Simulation summary

SevenNet-l3i5 (machine-learned potential) predicts that CrIr₅ (#189) has a lowest optical phonon at the zone centre (negative if imaginary) of 97.11 cm⁻¹. r2SCAN gives a neutral Sc-site vacancy in Sc₂RuAl₃ (#194) (Sc-rich limit) a unrelaxed formation energy of 3.30 eV and a change of net moment of -2.1 μB.